First-principles data

With DFT-r2SCAN, we obtain for PdPt2Ag4 in R-3m a D(EF) of 0.40 per eV per atom.
Calculations on HfPd2Au2 in C2/m with DFT-r2SCAN yield a D(EF) of 0.43 per eV per atom.
With r²SCAN+rVV10, we obtain for Y5SbTe4 in I4/mmm a D(EF) of 0.45 per eV per atom.
Calculations on Sr2Au3AlSn4 in P-4m2 with DFT-r2SCAN yield a D(EF) of 0.25 per eV per atom.